Simulation summary

Crystal	Symmetry	Method	Result
Ag2P2O7	C2/m	r2SCAN meta-GGA	unit cell volume (22 atoms) 278.9 Å³
Al2Rh3Ba	P6/mmm	r2SCAN+SOC	unit cell volume (Z = 1) 109.6 Å³
VHf3O8	Pmm2	MACE-MPA-0 (machine-learned potential)	unit cell volume 133.3 Å³; number of atoms in the cell 12; volume per atom 11.11 Å³
Rh2S3	Pbcn	PBE+D3	unit cell volume 309.0 Å³; number of atoms in the cell 20
NiCoFeV	Pmmm	SevenNet-0 (machine-learned potential)	unit cell volume (4 atoms) 45.07 Å³
CuCeNTe	P4/nmm	r2SCAN meta-GGA	unit cell volume (8 atoms) 154.7 Å³; volume per atom 19.34 Å³
MoUC2	Pnma	r2SCAN meta-GGA	unit cell volume 202.7 Å³; number of formula units Z 4; volume per atom 12.67 Å³
YAg5Te4	Immm	r2SCAN+rVV10	unit cell volume 546.8 Å³; number of formula units Z 2; volume per atom 27.34 Å³
GaCsBr6	P1	DFT (PBEsol)	unit cell volume 312.1 Å³; number of atoms in the cell 8
Au3Cs6Br2Cl	C2/m	r2SCAN+rVV10	unit cell volume (24 atoms) 1090 Å³
MnCuK2F6	P4/mbm	r2SCAN+U	unit cell volume (Z = 2) 279.4 Å³
MgHfBi	P4/nmm	DFT (PBE)	unit cell volume (6 atoms) 146.3 Å³
Al2GaAs3	C222	DFT-LDA	unit cell volume 535.0 Å³; number of atoms in the cell 24; volume per atom 22.29 Å³
Zn5PbS6	P3m1	PET-OMat-S (machine-learned potential)	unit cell volume (12 atoms) 266.1 Å³; volume per atom 22.17 Å³
Al3Ga3Sb2PAs3	Cm	DFT-LDA	unit cell volume 574.4 Å³; number of atoms in the cell 24; volume per atom 23.93 Å³
Sc4YN5	C2/m	MACE-MPA-0 (machine-learned potential)	unit cell volume (Z = 2) 244.6 Å³; volume per atom 12.23 Å³